{"compound": "Pd₈Sb₂As", "space_group": "#12", "method": "r2SCAN meta-GGA", "DOS at the Fermi level (SOC included) [per eV per atom]": 0.31}
{"compound": "IrMgGe", "space_group": "#189", "method": "r2SCAN meta-GGA", "DOS at the Fermi level (SOC included) [per eV per atom]": 0.28}
{"compound": "Sn₂Ir₃La", "space_group": "#191", "method": "r2SCAN meta-GGA", "DOS at the Fermi level (SOC included) [per eV per atom]": 0.42}
{"compound": "Pt₅MnAs", "space_group": "#123", "method": "r2SCAN meta-GGA", "DOS at the Fermi level (SOC included) [per eV per atom]": 0.44}
{"compound": "IrLaP", "space_group": "#109", "method": "r2SCAN meta-GGA", "DOS at the Fermi level (SOC included) [per eV per atom]": 0.57, "cohesion energy calculated with SO coupling [eV atom⁻¹]": 5.86}
{"compound": "Ga₄Pt₂CaSr", "space_group": "#38", "method": "r2SCAN meta-GGA", "DOS at the Fermi level (SOC included) [per eV per atom]": 0.40}
{"compound": "CrInRb₂I₆", "space_group": "#87", "method": "r2SCAN+U+rVV10", "DOS at the Fermi level (SOC included) [per eV per atom]": 0.10}
{"compound": "Pt₃RhMg", "space_group": "#63", "method": "r2SCAN meta-GGA", "DOS at the Fermi level (SOC included) [per eV per atom]": 0.73, "cohesion energy calculated with SO coupling [eV atom⁻¹]": 4.88}
{"compound": "Ba4Au2O", "space_group": "P21/m", "method": "r2SCAN meta-GGA", "DOS at the Fermi level (SOC included) [per eV per atom]": 0.47}
{"compound": "Zn₅IrZr₆", "space_group": "#65", "method": "r2SCAN meta-GGA", "DOS at the Fermi level (SOC included) [per eV per atom]": 0.44, "cohesion energy calculated with SO coupling [eV atom⁻¹]": 4.35}
{"compound": "AlGa₂Au₄Y", "space_group": "#166", "method": "r2SCAN meta-GGA", "DOS at the Fermi level (SOC included) [per eV per atom]": 0.33}
{"compound": "SnAl₂Ir₂RhY₃", "space_group": "#38", "method": "r2SCAN meta-GGA", "DOS at the Fermi level (SOC included) [per eV per atom]": 0.59}